First-principles data

- Hf$_{2}$GeSiO$_{8}$ (space group Cmm2): PBEsol volume of the unit cell 250.9 Å³, number of formula units Z 2, volume per atom 10.45 Å³
- rutile SnO$_{2}$ (space group P4$_{2}$/mnm): PBEsol cell volume (6 atoms) 73.29 Å³
- ordered Sc$_{0.8}$In$_{0.2}$N (space group C2/m): PET-OMAD-S (machine-learned potential) conventional cell volume 228.4 Å³, number of atoms in the cell 20
- La2Bi (space group I4/mmm): r2SCAN+rVV10 unit cell volume (Z = 4) 406.3 Å³, volume per atom 33.86 Å³
- TaAu3Al2 (space group P4/mmm): optPBE-vdW volume of the unit cell 102.0 Å³, number of atoms in the cell 6
- Cs$_{2}$AuAs (space group Cmcm): PBEsol unit-cell volume 564.6 Å³, number of formula units Z 4
- WGeP (space group C2/m): r²SCAN cell volume 188.5 Å³, number of atoms in the cell 12, volume per atom 15.71 Å³
- Sn3GeTe4 (space group R3m): HSE06 cell volume (hexagonal axes) 760.5 Å³, number of atoms in the cell 24
- Ca$_{2}$VSbO$_{6}$ (space group Cmc2$_{1}$): r²SCAN unit cell volume 591.2 Å³, number of atoms in the cell 40
- Pb4Sn4S4TeSe3 (space group R3m): PBE conventional cell volume (hexagonal axes) 1379 Å³, number of formula units Z 3
- Sn$_{3}$O$_{4}$ (space group P2$_{1}$/c): r2SCAN+rVV10 cell volume 226.0 Å³, number of atoms in the cell 14
- Sr$_{2}$ZrNbO$_{6}$ (space group P4/mmm): SevenNet-0 (machine-learned potential) unit cell volume 142.2 Å³, number of atoms in the cell 10